First-principles data

[PBE] Ti2NbCN2 (#156): electronic DOS in a window of about ±0.2 eV centered on the Fermi energy = 0.379 states/eV per atom
[r2SCAN] Sr2MgZrO5 (#46): magnetization M = 0.00 μB/atom
[PBE+D3] antifluorite lithium telluride, +1.2% uniaxial strain parallel to [111] (remark: doubtful): direction-averaged hole mass m_h (harmonic mean) = 0.373 m_e, strain-induced change in total energy = 0.902 meV atom⁻¹, uniaxial stress (tension positive) = 1.434 GPa
[r²SCAN+rVV10] K2MgSnTe4 (#121): magnetization M = 0.00 μB/atom